Computed values

Zr₂Hf₂KN₅ (R3̄m)
functional: GGA-PBEsol
volume: 12.9 Å³ per atom

TaTlBa₂O₆ (Fm3̄m)
functional: r²SCAN
volume: 15.0 Å³ per atom

ZrAuCuZn (F-43m)
functional: rMS-RPBEl
volume: 16.3 Å³ per atom

GaZn₂LaGe (P4/nmm)
functional: r²SCAN
volume: 19.5 Å³ per atom